Computed values

1. C₅H₇Br₃N₂ [P2₁/c]: r2SCAN+rVV10 hole mass (along b) 9.6 m_e, hole mass (at 3° from the normal to the bc plane) 15 m_e, hole mass (at 3° from c) 21 m_e
2. Ge1 Hg2 S1 [R3m]: r2SCAN+rVV10 hole mass (in the ab plane) 0.38 m_e, hole mass (along c) 0.53 m_e
3. BiBO₃ (bismuth orthoborate) [R3̄c]: r2SCAN meta-GGA hole mass (in the ab plane) 1.0 m_e, hole mass (along c) 0.53 m_e
4. Cd2(PO4)(OH) [P-1]: r2SCAN meta-GGA hole mass (at 5° from [1−11]) 2.0 m_e, hole mass (at 22° from b) 3.7 m_e, hole mass (at 13° from [10−1]) 20 m_e
5. (H₃O)I·2H₂O [Cc]: r2SCAN+rVV10 hole mass (along c) 1.1 m_e, hole mass (along b) 1.2 m_e
6. LiLa4PdO8 [Cmmm]: r2SCAN meta-GGA hole mass (along a) 11 m_e, hole mass (along b) 12 m_e, hole mass (along c) 45 m_e
7. Ba2SrTe3 [P-3m1]: r2SCAN+rVV10 hole mass (in the ab plane) 0.67 m_e, hole mass (along c) 0.70 m_e
8. Al4CON2 [I-42m]: r2SCAN meta-GGA hole mass (in the ab plane) 1.5 m_e, hole mass (along c) 0.67 m_e
9. Ag2 Hg1 S4 Sn1 [I4̄2m]: r2SCAN+rVV10 hole mass (in the ab plane) 0.76 m_e, hole mass (along c) 0.79 m_e
10. Cs1 Li1 Po2 Zn1 [I4̄m2]: r2SCAN+rVV10 hole mass (in the ab plane) 0.63 m_e, hole mass (along c) 4.2 m_e
11. C₁₃H₁₀CrO₅ [P1̄]: r2SCAN+rVV10 hole mass (at 22° from [111]) 28 m_e
12. Y₂GeO₅ (yttrium oxyorthogermanate) [Pnma]: r2SCAN meta-GGA hole mass (along b) 1.6 m_e, hole mass (along c) 2.9 m_e
13. LiPtIO6 [P-31c]: r2SCAN meta-GGA hole mass (in the ab plane) 3.3 m_e, hole mass (along c) 3.2 m_e
14. Cu3 Se1 Te3 V1 [R3m]: r2SCAN meta-GGA hole mass (in the ab plane) 0.41 m_e, hole mass (along c) 0.74 m_e
15. KMnCl₃·2H₂O [P1̄]: r2SCAN+U hole mass (at 5° from [1−10]) 4.2 m_e, hole mass (at 15° from [111]) 23 m_e, hole mass (at 6° from [01−1]) 46 m_e
16. Au1 Cl6 Hg1 Rb2 [C2/m]: r2SCAN+rVV10 hole mass (along b) 1.0 m_e, hole mass (along c) 7.8 m_e
17. Br8 Co2 Cs3 Tl1 [P3̄m1]: r2SCAN+U+rVV10 hole mass (in the ab plane) 3.7 m_e, hole mass (along c) 5.7 m_e
18. CsHfON [Pca21]: r2SCAN meta-GGA hole mass (along a) 1.9 m_e, hole mass (along c) 11 m_e, hole mass (along b) 13 m_e
19. Br1 F1 I1 U1 [R3m]: r2SCAN+rVV10 hole mass (in the ab plane) 26 m_e
20. Br5 Mg1 Mn1 Tl1 [C2/c]: r2SCAN+U+rVV10 hole mass (at 17° from the normal to the bc plane) 1.3 m_e, hole mass (along b) 2.4 m_e, hole mass (at 17° from c) 18 m_e
21. C26H38N6S2 [P-1]: r2SCAN+rVV10 hole mass (at 7° from b) 50 m_e
22. Rb1 Sc1 Se3 Zn1 [Cmcm]: r2SCAN+rVV10 hole mass (along a) 0.23 m_e, hole mass (along c) 1.2 m_e, hole mass (along b) 4.2 m_e
23. Cd(SH)Br [P63mc]: r2SCAN+rVV10 hole mass (in the ab plane) 1.1 m_e, hole mass (along c) 2.3 m_e
24. CuAu-ordered Ga2AsP [P-4m2]: r2SCAN meta-GGA hole mass (in the ab plane) 0.38 m_e, hole mass (along c) 0.40 m_e
25. Cr1 O3 V1 [P1̄]: r2SCAN+U hole mass (at 12° from a) 6.8 m_e, hole mass (at 12° from the normal to the ab plane) 17 m_e, hole mass (at 21° from the normal to the ac plane) 47 m_e
26. Ac3 Be2 Cr1 O8 [P3̄m1]: r2SCAN+U hole mass (in the ab plane) 7.0 m_e, hole mass (along c) 41 m_e
27. Ag2 Cr2 S6 Sb1 [C2/m]: r2SCAN meta-GGA hole mass (along b) 1.1 m_e, hole mass (along a) 1.4 m_e
28. H1 Sc1 Se2 [Pmn2₁]: r2SCAN+rVV10 hole mass (along a) 0.22 m_e, hole mass (along c) 0.58 m_e, hole mass (along b) 2.0 m_e
29. PtTiO4 [I41md]: r2SCAN meta-GGA hole mass (in the ab plane) 1.6 m_e, hole mass (along c) 1.5 m_e
30. Bi2 Ca1 O4 [C2/m]: r2SCAN meta-GGA hole mass (at 21° from the normal to the ab plane) 1.9 m_e, hole mass (along b) 4.1 m_e, hole mass (at 21° from a) 6.8 m_e
31. C₁₀H₁₃Cl₂N₃O₄ [P1̄]: r2SCAN+rVV10 hole mass (at 9° from [1−10]) 4.5 m_e, hole mass (at 12° from the normal to the ab plane) 14 m_e, hole mass (at 13° from [110]) 31 m_e
32. Ag1 Ca1 Se3 Y1 [P2₁/m]: r2SCAN meta-GGA hole mass (along b) 0.31 m_e, hole mass (at 6° from the normal to the bc plane) 2.4 m_e, hole mass (at 6° from c) 19 m_e